Ru4Ni3, (100)-oriented film, thickness ≈ 8 Å, indexed as {221} in the underlying cubic cell, Fe substituted for the outermost Ru
functional: HISS
total magnetic moment per atom: 1.48 μ_B/atom

Co5Ir4 in I4/mmm, No. 139
functional: r2SCAN
Drude plasma frequency: 5.59 eV
r.m.s. Fermi speed: 3.74 ×10⁵ m/s
ρ·λ: 6.54 ×10⁻¹⁶ Ω m²
plasma frequency along the direction where it is lowest: 5.46 eV
highest plasma frequency ωp in any direction: 5.85 eV
resistivity × MFP along the best axis: 5.68 ×10⁻¹⁶ Ω m²

BaZrZn4 in P6/mmm, No. 191
functional: r2SCAN
average interband ε₂ between 800 and 2500 nm: 22

Ag2GeTe3 in Cc, No. 9
functional: r2SCAN + spin-orbit coupling
remark: The undoped crystal's own electrons and holes change the coefficient by 10 μV/K or more up to 10¹⁹ per cm³ at 300 K, up to 10¹⁹ at 600 K and up to 10²⁰ at 900 K, and the second set's often at heavier doping and lower temperature too. Those values, of which some even have their sign reversed, hang on the gap, and on giving electrons and holes the same relaxation time. r2SCAN usually makes a gap too narrow. HSE06 gives these bands a gap of 0.27 eV
intrinsic electrical conductivity divided by the relaxation time at 300 K: 0.24 ×10¹⁸ per Ω m s
intrinsic electrical conductivity divided by the relaxation time at 600 K: 1.1 ×10¹⁸ per Ω m s
intrinsic electrical conductivity divided by the relaxation time at 900 K: 2.9 ×10¹⁸ per Ω m s